Computed values

When monoclinic Ca$_3$HfZr$_2$N$_6$ in C2/m, #12 is calculated with r2SCAN, the magnitude of the Zr quadrupole coupling constant is 12.9 MHz and the highest Zr NQR frequency is 3.85 MHz.
When orthorhombic TaNbIrPd in Pmmm, #47 is calculated with r2SCAN, the magnitude of the Ta quadrupole coupling constant is 369 MHz and the electric field gradient V$_{zz}$ at Nb is -1.97 ×10²¹ V/m².
We ran r2SCAN on NbTcO4 in I41md and found that its magnitude of the Tc quadrupole coupling constant is 2.89 MHz and its highest Tc NQR frequency is 0.481 MHz.
We ran r2SCAN on BaRuV₂O₈ in No. 147 and found that its magnitude of the Ru quadrupole coupling constant is 169 MHz, its highest Ru NQR frequency is 50.4 MHz, its electric field gradient V$_{zz}$ at V is 1.28 ×10²¹ V/m², its asymmetry parameter of the electric field gradient at V is 0.41, its magnitude of the V quadrupole coupling constant is 1.61 MHz and its highest V NQR frequency is 0.339 MHz.
When Cs2Pr2ZrSe6 in C2/m is calculated with r2SCAN+rVV10, the magnitude of the Zr quadrupole coupling constant is 3.72 MHz and the highest Zr NQR frequency is 1.00 MHz.
When monoclinic LiTiVO$_5$ in C2/c, #15 is calculated with r2SCAN, the magnitude of the Ti quadrupole coupling constant is 52.0 MHz, the highest Ti NQR frequency is 11.0 MHz, the electric field gradient V$_{zz}$ at V is 1.39 ×10²¹ V/m², the asymmetry parameter of the electric field gradient at V is 0.54, the magnitude of the V quadrupole coupling constant is 1.75 MHz and the highest V NQR frequency is 0.364 MHz.
When monoclinic Na$_2$Pb$_3$HfSe$_6$ in C2/m, #12 is calculated with r2SCAN+rVV10, the magnitude of the Hf quadrupole coupling constant is 778 MHz and the highest Hf NQR frequency is 167 MHz.
We ran r2SCAN on monoclinic ordered ScHf$_{0.5}$Zr$_{1.5}$N$_3$ in C2/m, #12 and found that its magnitude of the Hf quadrupole coupling constant is 152 MHz and its highest Hf NQR frequency is 31.1 MHz.
We ran r2SCAN on ZrAuInGa in Pmmm and found that its magnitude of the In quadrupole coupling constant is 234 MHz, its highest In NQR frequency is 38.7 MHz, its electric field gradient V$_{zz}$ at Ga is 10.9 ×10²¹ V/m², its asymmetry parameter of the electric field gradient at Ga is 0.02, its magnitude of the Ga quadrupole coupling constant is 44.9 MHz and its highest Ga NQR frequency is 22.4 MHz.
When monoclinic HfNb$_6$Mo$_2$ in C2/m, #12 is calculated with r2SCAN, the magnitude of the Mo quadrupole coupling constant is 1.29 MHz and the highest Mo NQR frequency is 0.387 MHz.
We ran r2SCAN on Ce2Ni2Zn in Immm and found that its magnitude of the Zn quadrupole coupling constant is 17.0 MHz and its highest Zn NQR frequency is 4.73 MHz.
We ran r2SCAN+rVV10 on monoclinic K$_2$Cr$_2$GeSe$_6$ in C2/m, #12 and found that its magnitude of the Cr quadrupole coupling constant is 1.39 MHz, its highest Cr NQR frequency is 0.796 MHz, its electric field gradient V$_{zz}$ at Ge is -1.58 ×10²¹ V/m², its asymmetry parameter of the electric field gradient at Ge is 0.12, its magnitude of the Ge quadrupole coupling constant is 7.49 MHz and its highest Ge NQR frequency is 1.25 MHz.
When Rb2Zn(H2P2O7)2·2H2O in P-1 is calculated with r2SCAN, the magnitude of the Zn quadrupole coupling constant is 1.82 MHz and the highest Zn NQR frequency is 0.486 MHz.
When InRhSbO6 in P-31c is calculated with r2SCAN, the magnitude of the O quadrupole coupling constant is 6.55 MHz and the highest O NQR frequency is 1.96 MHz.
When monoclinic Cs$_2$RbGdF$_6$ in P2$_1$/c, #14 is calculated with r2SCAN, the magnitude of the Rb quadrupole coupling constant is 3.24 MHz, the highest Rb NQR frequency is 1.76 MHz, the electric field gradient V$_{zz}$ at Gd is 1.92 ×10²¹ V/m², the asymmetry parameter of the electric field gradient at Gd is 0.32, the magnitude of the Gd quadrupole coupling constant is 59.0 MHz and the highest Gd NQR frequency is 30.0 MHz.
When CsRbHfO₃ in No. 15 is calculated with r2SCAN, the magnitude of the Rb quadrupole coupling constant is 17.6 MHz, the highest Rb NQR frequency is 9.80 MHz, the electric field gradient V$_{zz}$ at Hf is -13.7 ×10²¹ V/m², the asymmetry parameter of the electric field gradient at Hf is 0.07, the magnitude of the Hf quadrupole coupling constant is 1116 MHz and the highest Hf NQR frequency is 239 MHz.